crystal, space group, lab value, theory, result
beta-Li3N, P63/mmc, "Li3N (hexagonal, P6/mmm): density 1.27 g/cm³ (298 K)", r2SCAN, rigidity modulus 50.0 GPa; Young's modulus E 122 GPa; Poisson coefficient 0.22; theoretical density 1.72 g/cc; K 71.4 GPa; universal anisotropy index A^U 0.33
Ca3FeRhO6, "R-3c, #167", -, r2SCAN+U, rigidity modulus 67.5 GPa; Young's modulus E 174 GPa; Poisson coefficient 0.29; theoretical density 4.79 g/cc; K 136 GPa; universal anisotropy index A^U 0.36
ordered ZnSn0.5Ge0.5As2, "I-4, #82", -, r2SCAN, rigidity modulus 39.2 GPa; Young's modulus E 98.1 GPa; Poisson coefficient 0.25; theoretical density 5.40 g/cc; K 65.8 GPa; universal anisotropy index A^U 0.52
CuHg2GaSe4, "I-4, #82", -, r2SCAN+rVV10, rigidity modulus 19.9 GPa; Young's modulus E 54.0 GPa; Poisson coefficient 0.35; theoretical density 7.07 g/cc; K 61.8 GPa; universal anisotropy index A^U 1.1
RhTaO4, Cmmm, -, r2SCAN, rigidity modulus 86 GPa; Young's modulus E 233 GPa
InGaSnO5, P2/m, -, r2SCAN, rigidity modulus 65 GPa; Young's modulus E 170 GPa
MgCrPd6, "P4/mmm, #123", -, r2SCAN, rigidity modulus 53.6 GPa; Young's modulus E 144 GPa; Poisson coefficient 0.34; theoretical density 9.92 g/cc; K 155 GPa; universal anisotropy index A^U 1.3
MgInGa, "Amm2, #38", -, r2SCAN, rigidity modulus 11.8 GPa; Young's modulus E 32.9 GPa; Poisson coefficient 0.39; theoretical density 5.50 g/cc; K 50.4 GPa; universal anisotropy index A^U 0.53
Cr6GaSi, "Pm-3, #200", -, r2SCAN, rigidity modulus 119 GPa; Young's modulus E 251 GPa; Poisson coefficient 0.05; theoretical density 6.85 g/cc; K 93.7 GPa; universal anisotropy index A^U 0.01
Sc2P3N7, "P-421m, #113", -, r2SCAN, rigidity modulus 118 GPa; Young's modulus E 295 GPa
CoCr2Se3S, "Cm, #8", -, r2SCAN, rigidity modulus 43.6 GPa; Young's modulus E 108 GPa; Poisson coefficient 0.24; theoretical density 5.58 g/cc; K 66.6 GPa; universal anisotropy index A^U 0.46
Sc3CS2, "C2/m, #12", -, r2SCAN, rigidity modulus 88.5 GPa; Young's modulus E 213 GPa; Poisson coefficient 0.20; theoretical density 3.64 g/cc; K 120 GPa; universal anisotropy index A^U 0.13